Computed values

Compound  Space group  Case  Theory  Remark  Cleavage energy [J/m²]
rhombohedral InSe  R3m, No. 160  two-dimensional structure, thickness of 2 layers  PET-OMat-S+D3(BJ) (machine-learned potential)  -  0.33
bulk Janus 3R-MoSSe  -  two-dimensional structure, thickness of 2 layers  SevenNet-l3i5+D3(BJ) (machine-learned potential)  -  0.55
trigonal Hf3Se5S  P31m, No. 157  two-dimensional structure, layer count 1  MACE-MPA-0+D3(BJ) (machine-learned potential)  -  0.44
monoclinic Cd2ZnCl6  C2/m, No. 12  two-dimensional structure, layer count 1  PET-OMat-S+D3(BJ) (machine-learned potential)  -  0.20
monoclinic ordered W0.5Mo0.5S2  Cm, No. 8  two-dimensional structure, thickness of 2 layers  PBE+D3(BJ)  -  0.57
Ga2TeSe  P63mc  sheet, 1 layer  PET-OMat-S+D3(BJ) (machine-learned potential)  -  0.31
monoclinic WSSe  C2/m, No. 12  two-dimensional structure, layer count 1  PBE+D3(BJ)  -  0.56
W2Se3Te  C2/m  sheet, 1 layer  r2SCAN+D3(BJ)  -  0.44
Ge4SSeTe2  Pm  sheet, 1 layer  rev-vdW-DF2  doubtful  0.45
3R-MoSe2  -  two-dimensional structure, thickness of 3 layers  PBE+D3(BJ)  -  0.57
rhombohedral Sb2Se3  R-3m, No. 166  two-dimensional structure, thickness of 3 layers  PET-MAD-S 1.6+D3(BJ) (machine-learned potential)  -  0.38
InS  P-6m2  sheet, 4 layers  MACE-MPA-0+D3(BJ) (machine-learned potential)  -  0.32
trigonal ordered In0.5Ga0.5Se  P3m1, No. 156  two-dimensional structure, thickness of 4 layers  PBE+D3(BJ)  -  0.31
monoclinic ordered TiS1.5Se0.5  Cm, No. 8  two-dimensional structure, layer count 1  PBE+D3(BJ)  -  0.50
β-MgCl2  P-3m1, No. 164  two-dimensional structure, thickness of 4 layers  PBE+D3  -  0.23
rhombohedral ordered In0.5Ga0.5S0.5Se0.5  R3m, No. 160  two-dimensional structure, thickness of 3 layers  PBE+D3(BJ)  -  0.31
CdI2-type NiO2  -  two-dimensional structure, thickness of 3 layers  rev-vdW-DF2  -  0.31
Fe2AsI  P4mm  sheet, 4 layers  rev-vdW-DF2  -  0.57
trigonal ordered GaSe0.5S0.5  P3m1, No. 156  two-dimensional structure, thickness of 2 layers  PET-MAD-S 1.6+D3(BJ) (machine-learned potential)  -  0.33
2H-SnS2  P-3m1  sheet, 2 layers  revPBE+D3(BJ)  -  0.60
trigonal Pd3P2S8  P-3m1, No. 164  two-dimensional structure, thickness of 2 layers  LDA  -  0.48
BiSbSeTe2  R3m  sheet, 3 layers  PBE+D3(BJ)  -  0.46
CaHBr  P4/nmm  sheet, 1 layer  PET-OMAD-S+D3(BJ) (machine-learned potential)  -  0.52
rhombohedral VCl3  R-3, No. 148  two-dimensional structure, layer count 1  PBE+D3(BJ)  -  0.23